Q: What does r2SCAN+rVV10 with HSE06 band edges give for Pmn21 Cu2ZnSiS4(010) on P-3m1 SrZn2As2(0001)?
A: The VBO (film − the substrate) is -1.01 eV and the CBO (film − the substrate) is 0.60 eV.

Task: estimate the r2SCAN+rVV10 with HSE06 band edges result for SrO(100) [Fm-3m] deposited on HfO2(100) [P42/nmc], coincidence cell 3.
Answer: VBO (film − the substrate) 0.384 eV and CBO (film − the substrate) -1.15 eV